Computed values

Task: estimate the HSE06+BSE result for C10H14O4Pt in P-1 (+1% biaxial strain in the (001) plane).
Answer: E$_X$ (lowest bright state) 2.867 eV

Task: estimate the HSE06+BSE result for monoclinic CoAlCl$_6$ in #12.
Answer: E$_X$ (lowest bright state) 2.902 eV